Calculated properties

DFT (PBEsol) run on YOs2Si2 [I4/mmm] finished: α_V/3 (300 K) = 6.106 10⁻⁶/K, Grüneisen γ(300 K) = 1.491, heat capacity at constant pressure (300 K) = 112.90 J/(mol K), S at 298.15 K = 141.60 J/(mol K)
PET-OMAD-S (machine-learned potential) run on MgBeSi2As4 [I-4] finished: α_V/3 (300 K) = 4.020 10⁻⁶/K, Grüneisen γ(300 K) = 0.488, heat capacity at constant pressure (300 K) = 172.40 J/(mol K), S at 298.15 K = 213.52 J/(mol K)